Compound  Symmetry  Theory  Remark  Result  measured
monoclinic Ir3Si5  P2_1/c  r2SCAN  -  energy above hull 0.0 meV/atom; cohesive energy 6.25 eV/atom; density 10.07 g/cm³; formation energy with spin-orbit coupling -0.652 eV/atom  density 10.17 g/cm³ (monoclinic)
triclinic Cl8Cu2RbTh  P-1  r2SCAN+rVV10  -  energy above hull 100 meV/atom; cohesive energy 3.86 eV/atom; density 3.65 g/cm³; formation energy with spin-orbit coupling -1.702 eV/atom  -
K2Bi2SnS6  C2/m  r2SCAN+rVV10  -  energy above hull 14 meV/atom; cohesive energy 3.44 eV/atom; density 4.39 g/cm³; formation energy with spin-orbit coupling -0.755 eV/atom  -
orthorhombic CsNa2Sb  Pmmn  r2SCAN+rVV10  -  energy above hull 5 meV/atom; cohesive energy 2.02 eV/atom; density 3.28 g/cm³; formation energy with spin-orbit coupling -0.563 eV/atom  -
orthorhombic CrS3Sb  Pnma  r2SCAN+rVV10  -  energy above hull 0.0 meV/atom; cohesive energy 3.87 eV/atom; density 4.41 g/cm³; formation energy with spin-orbit coupling -0.707 eV/atom  -
trigonal Br2ClK3  P-3m1  r2SCAN+rVV10  -  energy above hull 2 meV/atom; cohesive energy 3.25 eV/atom; density 2.59 g/cm³  -
triclinic AuGdLa2O6  P-1  r2SCAN  -  energy above hull 20 meV/atom; cohesive energy 6.13 eV/atom; density 7.85 g/cm³; formation energy with spin-orbit coupling -2.903 eV/atom  -
triclinic C12H14N2O3S  P-1  r2SCAN+rVV10  -  energy above hull 225 meV/atom; cohesive energy 4.78 eV/atom; density 1.51 g/cm³  -
monoclinic La2PmS6Tl3  C2/m  r2SCAN+rVV10  4f levels left out  energy above hull 7 meV/atom; density 6.01 g/cm³; formation energy with spin-orbit coupling -1.688 eV/atom  -
tetragonal IOTm  P4/nmm  r2SCAN+rVV10  4f levels left out  energy above hull 0.0 meV/atom; density 7.63 g/cm³; formation energy with spin-orbit coupling -3.077 eV/atom  -
Na2BCl5  Cm  r2SCAN+rVV10  -  energy above hull 91 meV/atom; cohesive energy 3.46 eV/atom; density 1.87 g/cm³  -
Gd(SO4)(OH)  P21/c  r2SCAN  -  energy above hull 0.0 meV/atom; cohesive energy 5.19 eV/atom; density 5.11 g/cm³  -
monoclinic Br8Ga2Mg  C2/m  r2SCAN+rVV10  -  energy above hull 7 meV/atom; cohesive energy 2.93 eV/atom; density 3.96 g/cm³  -
PuCl2F2  Cmmm  r2SCAN+rVV10  -  energy above hull 150 meV/atom; cohesive energy 4.50 eV/atom; density 5.44 g/cm³; formation energy with spin-orbit coupling -2.907 eV/atom  -
monoclinic KP2S7Sm  P2_1/c  r2SCAN  4f levels left out  energy above hull 0.0 meV/atom; density 2.89 g/cm³  -
monoclinic Cl6CuMg2  C2/m  r2SCAN+rVV10  -  energy above hull 29 meV/atom; cohesive energy 3.46 eV/atom; density 2.79 g/cm³  -
tetragonal F7NaNi2Tl2  I4/mmm  r2SCAN+U  -  energy above hull 28 meV/atom; density 6.46 g/cm³; formation energy with spin-orbit coupling -2.256 eV/atom  -
GaAl2As3  Cc  r2SCAN  -  energy above hull 3 meV/atom; cohesive energy 3.67 eV/atom; density 4.22 g/cm³  -
monoclinic ErRb3Se6Y2  C2/m  r2SCAN+rVV10  4f levels left out  energy above hull 0.0 meV/atom; density 4.97 g/cm³  -
double perovskite Bi2MnNiO6  P2_1/c  r2SCAN+U  -  energy above hull 19 meV/atom; density 8.99 g/cm³; formation energy with spin-orbit coupling -1.394 eV/atom  -
orthorhombic CaGa2S4  Fddd  r2SCAN  -  energy above hull 0.0 meV/atom; cohesive energy 4.12 eV/atom; density 3.31 g/cm³  -
tetragonal BiO8V2Y  I-4m2  r2SCAN  -  energy above hull 5 meV/atom; cohesive energy 5.91 eV/atom; density 5.29 g/cm³; formation energy with spin-orbit coupling -2.652 eV/atom  -
monoclinic AsBr2SbSr4  P2/m  r2SCAN+rVV10  -  energy above hull 35 meV/atom; cohesive energy 3.84 eV/atom; density 4.27 g/cm³; formation energy with spin-orbit coupling -1.763 eV/atom  -
orthorhombic BaNiO5Pr2  Immm  r2SCAN+U  4f levels left out  energy above hull 0.0 meV/atom; density 6.79 g/cm³; net moment without 4f moments 0.00 μB per formula unit  -